Computed values

Within r2SCAN+rVV10, BaLa2PtTe5 [P4/mbm] is found to have an electron band mass of 0.44 m_e.
Within BEEF-vdW, SrGaAs [P3m1] is found to have an electron band mass of 0.36 m_e.
C16H20N10O4S2Zn [P-1] was studied in r2SCAN+rVV10, where its electron band mass equals 7.40 m_e.
CaPb2MoO6 [C2/m] was studied in DFT (PBEsol), where its electron band mass equals 0.78 m_e.
Within rSCAN, Sr4PbS5 [I4/mmm] is found to have an electron band mass of 0.24 m_e.
Within DFT (r2SCAN), Bi4V2O11 [Cm] is found to have an electron band mass of 2.90 m_e.
Within r2SCAN+D4, CsKRb2Ag4Te4 [I4mm] is found to have an electron band mass of 0.19 m_e.
Within r2SCAN+rVV10, W3Te4Se2 [P3m1] is found to have an electron band mass of 0.46 m_e.
Within r2SCAN+rVV10, TlDySe2 [R-3m] is found to have an electron band mass of 0.71 m_e.
Na2PbPuS4 [P2/m] was studied in DFT (r2SCAN), where its electron band mass equals 5.30 m_e.
Cs3PS4 [I-43m] was studied in DFT (PBEsol), where its electron band mass equals 0.46 m_e.
Within DFT (r2SCAN), BaSr2F6 [I4/mmm] is found to have an electron band mass of 0.61 m_e.
Within rVV10, NbS2IBr [P-1] is found to have an electron band mass of 1.23 m_e.
Within DFT (r2SCAN), SmScO3 [Pnma] is found to have an electron band mass of 2.30 m_e.
Within r2SCAN+rVV10, CsRbSiOSeS [C2/m] is found to have an electron band mass of 0.38 m_e.
ordered Ge0.3125Si0.6875 [P1] was studied in DFT (r2SCAN), where its electron band mass equals 0.28 m_e.
Within r2SCAN+rVV10, C15H10F6S2 [P-1] is found to have an electron band mass of 12.00 m_e.
Within r2SCAN+rVV10, C12H11ClN4O [P-1] is found to have an electron band mass of 7.50 m_e.
KMnBr2F [P4/mmm] was studied in r2SCAN+U+rVV10, where its electron band mass equals 0.38 m_e.
Within r2SCAN+U+rVV10, CdMnCl4 [R-3m] is found to have an electron band mass of 0.46 m_e.
Within DFT (r2SCAN), Li2Ca3MgSi2N6 [C2/m] is found to have an electron band mass of 0.97 m_e.
Rb2MnSc2S6 [C2/m] was studied in DFT (r2SCAN), where its electron band mass equals 3.80 m_e.
In2Ga2Te5Se [Cm] was studied in r2SCAN+D3(BJ), where its electron band mass equals 0.14 m_e.
Within TASK, CaPb2BrCl5 [Cm] (remark: doubtful) is found to have an electron band mass of 0.82 m_e.